Computed values

| Formula | Symmetry | System | Functional | Result |
|---|---|---|---|---|
| AgZnCrF6 | P-31c | at 300 K | r²SCAN+U | median speed of heat-carrying phonons along the highest-κ direction 1.4 km/s; median heat-carrier lifetime in the most thermally conductive direction 3.3 ps |
| GeOSe | P21/c, no. 14 | evaluated at temperature T = 300 K | r²SCAN+rVV10 | median speed of heat-carrying phonons along the highest-κ direction 1.9 km/s |
| B2CaO6Pt | R-3, no. 148 | evaluated at temperature T = 300 K | r²SCAN | median speed of heat-carrying phonons along the highest-κ direction 2.7 km/s; median heat-carrier lifetime in the most thermally conductive direction 16 ps |
| Au2BaSSe3Si | P1, no. 1 | evaluated at temperature T = 300 K | r²SCAN+rVV10 | median speed of heat-carrying phonons along the highest-κ direction 1.1 km/s; median heat-carrier lifetime in the most thermally conductive direction 8.5 ps |
| FeO5Sr2Y | Cmc21, no. 36 | evaluated at temperature T = 600 K | r²SCAN+U | median heat-carrier speed in the least thermally conductive direction 1.9 km/s; κ-weighted median phonon lifetime for transport along the least conductive direction 3.4 ps |
| O5Sb2V | Pnma, no. 62 | evaluated at temperature T = 300 K | r²SCAN+U | median speed of heat-carrying phonons along the highest-κ direction 1.8 km/s; median heat-carrier lifetime in the most thermally conductive direction 5.9 ps |
| AsClCu2O4 | P21/m, no. 11 | evaluated at temperature T = 600 K | r²SCAN | median heat-carrier speed in the least thermally conductive direction 1.6 km/s; κ-weighted median phonon lifetime for transport along the least conductive direction 3.2 ps |
| AgAlSe2 | P42/m, no. 84 | evaluated at temperature T = 300 K | r²SCAN+rVV10 | median speed of heat-carrying phonons along the highest-κ direction 2.5 km/s; median heat-carrier lifetime in the most thermally conductive direction 4.6 ps |
| MoSTe | R3m, no. 160 | evaluated at temperature T = 300 K | r²SCAN+rVV10 | median speed of heat-carrying phonons along the highest-κ direction 2.3 km/s; median heat-carrier lifetime in the most thermally conductive direction 34 ps |
| As2GaK2Na | Ibam, no. 72 | evaluated at temperature T = 300 K | r²SCAN+rVV10 | median heat-carrier speed in the least thermally conductive direction 1.3 km/s; κ-weighted median phonon lifetime for transport along the least conductive direction 11 ps |
| N14P8Sr | Cmcm, no. 63 | evaluated at temperature T = 600 K | r²SCAN | median speed of heat-carrying phonons along the highest-κ direction 3.6 km/s; median heat-carrier lifetime in the most thermally conductive direction 2.7 ps |
| GeSSe | Pmm2, no. 25 | evaluated at temperature T = 300 K | r²SCAN+rVV10 | median speed of heat-carrying phonons along the highest-κ direction 3.8 km/s; median heat-carrier lifetime in the most thermally conductive direction 11 ps |
| BaNi2(AsO4)2 | R-3 | at 300 K | r²SCAN+U | median heat-carrier speed in the least thermally conductive direction 1.6 km/s; κ-weighted median phonon lifetime for transport along the least conductive direction 11 ps |
| La2O5S2Zr2 | I4/mmm, no. 139 | evaluated at temperature T = 300 K | r²SCAN | median speed of heat-carrying phonons along the highest-κ direction 2.5 km/s; median heat-carrier lifetime in the most thermally conductive direction 14 ps |
| CuGd2KS4 | Cmcm, no. 63 | evaluated at temperature T = 300 K | r²SCAN | median heat-carrier speed in the least thermally conductive direction 1.6 km/s; κ-weighted median phonon lifetime for transport along the least conductive direction 25 ps |
| O4VZn2 | C2/m, no. 12 | evaluated at temperature T = 300 K | r²SCAN+U | median speed of heat-carrying phonons along the highest-κ direction 2.8 km/s; median heat-carrier lifetime in the most thermally conductive direction 1.4 ps |
| Cu3O4Sr | Cmmm, no. 65 | evaluated at temperature T = 600 K | r²SCAN | median speed of heat-carrying phonons along the highest-κ direction 2.8 km/s; median heat-carrier lifetime in the most thermally conductive direction 1.2 ps |
| tolbachite (Cl2Cu) | C2/m, no. 12 | evaluated at temperature T = 300 K | r²SCAN+rVV10 | median speed of heat-carrying phonons along the highest-κ direction 4.0 km/s; median heat-carrier lifetime in the most thermally conductive direction 5.0 ps |
| Ti3AlC2 | P63/mmc | at 300 K | r²SCAN | median speed of heat-carrying phonons along the highest-κ direction 2.8 km/s; median heat-carrier lifetime in the most thermally conductive direction 14 ps |
| Bi2O6Te | P21/c, no. 14 | evaluated at temperature T = 300 K | r²SCAN | median speed of heat-carrying phonons along the highest-κ direction 1.7 km/s; median heat-carrier lifetime in the most thermally conductive direction 14 ps |
| BeCrCsSe3 | Cmcm, no. 63 | evaluated at temperature T = 300 K | r²SCAN+rVV10 | median speed of heat-carrying phonons along the highest-κ direction 1.6 km/s; median heat-carrier lifetime in the most thermally conductive direction 6.4 ps |
| As2P | C2/m | at 600 K | r²SCAN+rVV10 | median speed of heat-carrying phonons along the highest-κ direction 2.3 km/s; median heat-carrier lifetime in the most thermally conductive direction 9.5 ps |
| AgCuF6Ga | C2/c, no. 15 | evaluated at temperature T = 300 K | r²SCAN | median speed of heat-carrying phonons along the highest-κ direction 1.3 km/s; median heat-carrier lifetime in the most thermally conductive direction 2.7 ps |
| fluoborite (BF3Mg3O3) | - | evaluated at temperature T = 300 K | r²SCAN | median speed of heat-carrying phonons along the highest-κ direction 3.0 km/s; median heat-carrier lifetime in the most thermally conductive direction 5.5 ps |
| Ag3Mg2O6Pt | C2/m, no. 12 | evaluated at temperature T = 300 K | r²SCAN | median heat-carrier speed in the least thermally conductive direction 1.8 km/s; κ-weighted median phonon lifetime for transport along the least conductive direction 29 ps |
| BaMnO2Se | Cmcm, no. 63 | evaluated at temperature T = 600 K | r²SCAN | median heat-carrier speed in the least thermally conductive direction 1.5 km/s; κ-weighted median phonon lifetime for transport along the least conductive direction 5.2 ps |
| O2Pb | I41/amd, no. 141 | evaluated at temperature T = 300 K | r²SCAN | median heat-carrier speed in the least thermally conductive direction 1.6 km/s; κ-weighted median phonon lifetime for transport along the least conductive direction 6.8 ps |
| O7V3 | Pmmn, no. 59 | evaluated at temperature T = 600 K | r²SCAN+U+rVV10 | median heat-carrier speed in the least thermally conductive direction 1.8 km/s; κ-weighted median phonon lifetime for transport along the least conductive direction 2.2 ps |
| I3Y | R-3, no. 148 | evaluated at temperature T = 300 K | r²SCAN+rVV10 | median speed of heat-carrying phonons along the highest-κ direction 0.89 km/s; median heat-carrier lifetime in the most thermally conductive direction 11 ps |
| RuO(PO4) | C2/c | at 300 K | r²SCAN | median heat-carrier speed in the least thermally conductive direction 2.0 km/s; κ-weighted median phonon lifetime for transport along the least conductive direction 4.7 ps |
| CeBiOS2 | P4/nmm | at 300 K | r²SCAN+rVV10 | median speed of heat-carrying phonons along the highest-κ direction 2.1 km/s; median heat-carrier lifetime in the most thermally conductive direction 1.5 ps |
| FMnO3Sr2 | P4/nmm, no. 129 | evaluated at temperature T = 300 K | r²SCAN+U | median speed of heat-carrying phonons along the highest-κ direction 2.4 km/s; median heat-carrier lifetime in the most thermally conductive direction 1.8 ps |